crystal  space group  method  result
Ir9 Mn2 Ru1  P4/mmm  DFT (r2SCAN)  states at Fermi level with spin-orbit coupling 0.78 per eV per atom; cohesive energy with spin-orbit coupling 6.02 eV/atom
Br3 Cs2 Tl1  C2/m  r2SCAN + SOC  valence spin splitting 0.00 meV; valence spin splitting coefficient α 0.00 eV Å; conduction spin splitting 0.00 meV; conduction spin splitting coefficient α 0.00 eV Å